r2SCAN run on Ti4Ru [R-3m] finished: G = 71.9 GPa, Young modulus = 186 GPa, Poisson's ratio = 0.29, theoretical density = 6.10 g cm⁻³, hydrostatic bulk modulus = 147 GPa, A_U = 0.05
r2SCAN run on amorphous B32Ti30Ta23W15 (remark: a learned potential made the glass; not converged) finished: thermoelectric power at 300 K = 0.5 μV/K